DFT results

Cu₂CoSe₃ (space group P6₃/mmc, no. 194)
functional: r²SCAN+rVV10
conventional cell volume: 213.2 Å³
number of atoms in the cell: 12

NaLiTe2 (space group P3m1)
functional: SevenNet-l3i5 (machine-learned potential)
conventional cell volume: 228.8 Å³
number of formula units Z: 2
volume per atom: 28.60 Å³